Calculations on intermetallic Co4Ag3 (R-3m) with PBEsol+DMFT yield an electronic heat capacity coefficient γ of 114.10 mJ/(mol K²).
Calculations on Ru2O3 (C2/m) with PBEsol+DMFT yield an electronic heat capacity coefficient γ of 6.405 mJ/(mol K²).
With PBEsol+DMFT, we obtain for intermetallic Fe2Pt3 (I4/mmm) (using the Fe2Ni3 cell parameters) an electronic heat capacity coefficient γ of 30.355 mJ/(mol K²).
Calculations on BaSrAgCuO4 (Pmmm) (+1.2% shear, axes [100] and [001]) with PBEsol+DMFT yield an electronic heat capacity coefficient γ of 2.216 mJ/(mol K²).